DFT results

A S atom occupying a Se lattice site in a sheet of TeSe₂ (substituted fraction x = 1/24) was studied in LDA, where its conduction band minimum below the vacuum level equals 5.45 eV.
The (010) surface of C8H8Cu2N8 (space group P21/c) (ending in H over H, from the bulk band edges) was studied in HSE, where its conduction band minimum below the vacuum level equals 0.22 eV.